crystal  space group  functional  result
spinel HgAl2Se4  -  r2SCAN meta-GGA  DOS effective mass md* of the conduction band 0.072 mₑ; NC (300 K) 4.8e+17 cm⁻³; energy separation to the next conduction band 0.37 eV; hole mass 0.57 mₑ; effective hole mass for density of states calculations 4.8 mₑ; NV (300 K) 2.6e+20 cm⁻³
Cs2 S2 Se1 Sn1  #12  r2SCAN+rVV10  DOS effective mass md* of the conduction band 0.50 mₑ; NC (300 K) 8.9e+18 cm⁻³; energy separation to the next conduction band 0.23 eV; hole mass 1.9 mₑ; effective hole mass for density of states calculations 2.8 mₑ; NV (300 K) 1.1e+20 cm⁻³
Co1 Cs2 O12 P4  #14  r2SCAN+U  DOS effective mass md* of the conduction band 22 mₑ; NC (300 K) 2.6e+21 cm⁻³; ΔE to next CB (same spin) 0.00 eV; effective hole mass for density of states calculations 16 mₑ; NV (300 K) 1.7e+21 cm⁻³; energy separation to the next valence band of the same spin 0.00 eV
C12H16Br2N4NiO4  #14  r2SCAN+rVV10  DOS effective mass md* of the conduction band 5.4 mₑ; NC (300 K) 3.1e+20 cm⁻³; ΔE to next CB (same spin) 0.00 eV; energy distance to the bottom of the conduction band of opposite spin 0.01 eV; effective hole mass for density of states calculations 15 mₑ; NV (300 K) 1.5e+21 cm⁻³
Br1 Ca2 Sb1  #15  r2SCAN+rVV10  DOS effective mass md* of the conduction band 1.0 mₑ; NC (300 K) 2.6e+19 cm⁻³; energy separation to the next conduction band 0.00 eV; hole mass 0.64 mₑ; effective hole mass for density of states calculations 0.72 mₑ; NV (300 K) 1.5e+19 cm⁻³
Br4 Cu1 Na1 Rb1  #2  r2SCAN+rVV10  DOS effective mass md* of the conduction band 6.9 mₑ; NC (300 K) 4.6e+20 cm⁻³; ΔE to next CB (same spin) 0.00 eV; hole mass 11 mₑ; effective hole mass for density of states calculations 8.4 mₑ; NV (300 K) 6.1e+20 cm⁻³
NaEuIrH6  F-43m  r2SCAN meta-GGA  DOS effective mass md* of the conduction band 0.80 mₑ; NC (300 K) 1.8e+19 cm⁻³; ΔE to next CB (same spin) 2.26 eV; energy distance to the bottom of the conduction band of opposite spin 0.12 eV; energy separation to the next valence band of the same spin 0.00 eV
Cs2 F12 Mg3 V1  #12  r2SCAN+U  DOS effective mass md* of the conduction band 22 mₑ; NC (300 K) 2.6e+21 cm⁻³; ΔE to next CB (same spin) 0.00 eV; energy distance to the bottom of the conduction band of opposite spin 0.74 eV; effective hole mass for density of states calculations 22 mₑ; NV (300 K) 2.6e+21 cm⁻³
NaClO2·3H2O  #2  r2SCAN+rVV10  DOS effective mass md* of the conduction band 4.2 mₑ; NC (300 K) 2.2e+20 cm⁻³; energy separation to the next conduction band 0.10 eV; hole mass 7.8 mₑ; effective hole mass for density of states calculations 7.8 mₑ; NV (300 K) 5.4e+20 cm⁻³
Ac1 Cs1 O2  #194  r2SCAN meta-GGA  DOS effective mass md* of the conduction band 1.3 mₑ; NC (300 K) 3.8e+19 cm⁻³; energy separation to the next conduction band 0.43 eV; hole mass 3.1 mₑ; effective hole mass for density of states calculations 7.8 mₑ; NV (300 K) 5.4e+20 cm⁻³
Au1 Ba1 La1 Se1 Te2  #63  r2SCAN+rVV10  DOS effective mass md* of the conduction band 0.84 mₑ; NC (300 K) 1.9e+19 cm⁻³; energy separation to the next conduction band 0.04 eV; hole mass 0.50 mₑ; effective hole mass for density of states calculations 0.57 mₑ; NV (300 K) 1.1e+19 cm⁻³
Na3ThF7  Cm  r2SCAN meta-GGA  DOS effective mass md* of the conduction band 0.75 mₑ; NC (300 K) 1.6e+19 cm⁻³; energy separation to the next conduction band 1.15 eV; hole mass 12 mₑ; effective hole mass for density of states calculations 18 mₑ; NV (300 K) 1.9e+21 cm⁻³
F6 Hg1 Ir1 Tl1  #163  r2SCAN meta-GGA  DOS effective mass md* of the conduction band 1.8 mₑ; NC (300 K) 6.1e+19 cm⁻³; energy separation to the next conduction band 0.14 eV; hole mass 7.5 mₑ; effective hole mass for density of states calculations 8.0 mₑ; NV (300 K) 5.7e+20 cm⁻³
Cs1 H3 Li2 O3  #11  r2SCAN meta-GGA  DOS effective mass md* of the conduction band 0.52 mₑ; NC (300 K) 9.3e+18 cm⁻³; energy separation to the next conduction band 0.72 eV; hole mass 6.7 mₑ; effective hole mass for density of states calculations 8.2 mₑ; NV (300 K) 5.9e+20 cm⁻³
Ac3 Cs4 O8 Y1  #166  r2SCAN meta-GGA  DOS effective mass md* of the conduction band 0.91 mₑ; NC (300 K) 2.2e+19 cm⁻³; energy separation to the next conduction band 0.00 eV; hole mass 1.4 mₑ; effective hole mass for density of states calculations 2.3 mₑ; NV (300 K) 8.6e+19 cm⁻³
ZrNbO4  Cmmm  r2SCAN meta-GGA  DOS effective mass md* of the conduction band 1.1 mₑ; NC (300 K) 3e+19 cm⁻³; ΔE to next CB (same spin) 0.13 eV; hole mass 1.5 mₑ; effective hole mass for density of states calculations 3.6 mₑ; NV (300 K) 1.7e+20 cm⁻³
K2CoCr4O14·2H2O  #2  r2SCAN+U  DOS effective mass md* of the conduction band 8.5 mₑ; NC (300 K) 6.2e+20 cm⁻³; ΔE to next CB (same spin) 0.01 eV; energy distance to the bottom of the conduction band of opposite spin 0.01 eV; effective hole mass for density of states calculations 11 mₑ; NV (300 K) 9.2e+20 cm⁻³
C12H11NO2S  #2  r2SCAN+rVV10  DOS effective mass md* of the conduction band 4.3 mₑ; NC (300 K) 2.3e+20 cm⁻³; energy separation to the next conduction band 0.14 eV; hole mass 5.6 mₑ; effective hole mass for density of states calculations 5.4 mₑ; NV (300 K) 3.1e+20 cm⁻³
Cl6 Hg1 Rb2 Zr1  #148  r2SCAN+rVV10  DOS effective mass md* of the conduction band 2.6 mₑ; NC (300 K) 1.1e+20 cm⁻³; energy separation to the next conduction band 0.14 eV; hole mass 1.9 mₑ; effective hole mass for density of states calculations 4.1 mₑ; NV (300 K) 2.1e+20 cm⁻³
Ag1 Cl4 K1 Mn1  #11  r2SCAN+U+rVV10  DOS effective mass md* of the conduction band 0.47 mₑ; NC (300 K) 8.1e+18 cm⁻³; ΔE to next CB (same spin) 0.81 eV; hole mass 3.9 mₑ; effective hole mass for density of states calculations 7.6 mₑ; NV (300 K) 5.2e+20 cm⁻³
Ba1 Cu2 S4 Zr1  #23  r2SCAN meta-GGA  DOS effective mass md* of the conduction band 1.5 mₑ; NC (300 K) 4.7e+19 cm⁻³; energy separation to the next conduction band 0.22 eV; hole mass 0.70 mₑ; effective hole mass for density of states calculations 0.77 mₑ; NV (300 K) 1.7e+19 cm⁻³
BaS2O7  P-1  r2SCAN meta-GGA  DOS effective mass md* of the conduction band 0.66 mₑ; NC (300 K) 1.4e+19 cm⁻³; energy separation to the next conduction band 0.68 eV; hole mass 4.3 mₑ; effective hole mass for density of states calculations 8.3 mₑ; NV (300 K) 6e+20 cm⁻³
Cd1 I1 O6 Rh1  #163  r2SCAN meta-GGA  DOS effective mass md* of the conduction band 0.55 mₑ; NC (300 K) 1e+19 cm⁻³; energy separation to the next conduction band 1.15 eV; hole mass 4.5 mₑ; effective hole mass for density of states calculations 16 mₑ; NV (300 K) 1.6e+21 cm⁻³
C15H13NO  #9  r2SCAN+rVV10  DOS effective mass md* of the conduction band 4.2 mₑ; NC (300 K) 2.2e+20 cm⁻³; energy separation to the next conduction band 0.00 eV; hole mass 3.6 mₑ; effective hole mass for density of states calculations 5.4 mₑ; NV (300 K) 3.1e+20 cm⁻³